AgMo(SO$_{4}$)$_{2}$ [C2/m, monoclinic] by r2SCAN+U → Curie–Weiss temperature -16 K
Sc$_{3}$Fe$_{2}$Ge$_{3}$ [Cmcm, orthorhombic] by r²SCAN (remark: With all its spins parallel, the crystal lies 26 meV per spin above this order in r2SCAN, which is far less than in the model. So its spins don't follow the model, and none of these values can be relied on) → Curie–Weiss temperature -179 K, highest magnon speed 58 km s⁻¹
BiCd$_{2}$FeO$_{6}$ [P2$_{1}$/c, monoclinic] by r²SCAN → Curie–Weiss temperature -279 K
NbV$_{2}$Sn [Ama2, orthorhombic] by r²SCAN → Curie–Weiss temperature -469 K
K$_{3}$PdF$_{6}$ [P2$_{1}$/c, monoclinic] by r²SCAN → Curie–Weiss temperature -0.83 K
CaCoRuO$_{6}$ [P312, trigonal] by r2SCAN+U → Curie–Weiss temperature -8.9 K
MnCrN$_{2}$ [P6$_{3}$/mmc, hexagonal] by r²SCAN (remark: With all its spins parallel, the crystal lies 98 meV per spin above this order in r2SCAN, which is far less than in the model. So its spins don't follow the model, and none of these values can be relied on) → Curie–Weiss temperature -1110 K
ZnNbF$_{6}$ [P-1, triclinic] by r²SCAN → Curie–Weiss temperature -0.90 K